When LaMoN3 (space group C2/c) is calculated with r2SCAN, the elastic constant (C44) is 28.7 GPa, the elastic constant (C55) is 37.6 GPa, the elastic constant (C66) is 48.6 GPa, the elastic constant (C15) is 12.8 GPa, the elastic constant (C25) is 6.7 GPa and the elastic constant (C35) is 50.6 GPa.